First-principles data

A 2D form of triclinic Sn3Se2S4 (P-1) (1L) was studied in r²SCAN+D3(BJ), where its cleavage energy equals 0.3 J/m^2.
Within PBE+D3(BJ), a sheet of Sb2Te3 (R-3m) (3 layers) is found to have a cleavage energy of 0.5 J/m^2.